{"formula": "ClGdO3Se", "sg": "Pnma, No. 62", "xc": "r²SCAN", "remark": "the magnetic order is undecided", "magnetic moment [μB per formula unit]": 0.00}